Compound, Space group, Case, Theory, Frequency at 50% cumulative lattice thermal conductivity for 100 nm grains [cm^-1], Frequency at 90% cumulative lattice thermal conductivity for 100 nm grains [cm^-1]
Al2BaO8Ti2, P-3, T/K = 300, r2SCAN meta-GGA, 92, 303
CrF4Mg, C2/c, T/K = 600, r2SCAN+U, 86, 357
Ba4Nb2O12Te, R3m, T/K = 600, r2SCAN meta-GGA, 55, 248
ordered Mg0.5Cd0.5Se, P-4m2, T/K = 300, r2SCAN+rVV10, 48, 107
BaTiO3, C2/c, at 300 K, r2SCAN meta-GGA, 71, 368
F6MgPb, R-3, T/K = 600, r2SCAN meta-GGA, 52, 169
spinel Lu2MgSe4, -, T/K = 300, r2SCAN+rVV10, 44, 116
FO10Rb2ScSi4, I4/m, T/K = 600, r2SCAN meta-GGA, 141, 473
DyRbS2, R-3m, T/K = 300, r2SCAN+rVV10, 65, 118
molybdenum difluoride dioxide, Cmcm, T/K = 600, r2SCAN+rVV10, 123, 913
D-type erbium disilicate, -, T/K = 600, r2SCAN meta-GGA, 68, 393
CaFe2O4-type magnesium aluminate, -, T/K = 300, r2SCAN meta-GGA, 195, 417
CaN2Sn2, R-3m, T/K = 600, r2SCAN+rVV10, 88, 241
ScNbPd2Sn2, Pmn21, at 600 K, r2SCAN meta-GGA, 65, 113
CuInSrTe3, P21/m, T/K = 300, r2SCAN+rVV10, 38, 94
LaBiO3, Pnma, at 600 K, r2SCAN meta-GGA, 60, 243